First-principles data

- Sc-Zn-Ga compound Sc₃ZnGa₂ (P3̄m1, No. 164): DFT-r2SCAN field gradient Vzz (Zn) 0.01 ×10²¹ V/m²